Simulation summary

Formula & Symmetry & Method & Root-mean-square Fermi velocity [10⁵ m/s] \\
\hline
NiP3 & Im-3 & r2SCAN meta-GGA & 2.88 \\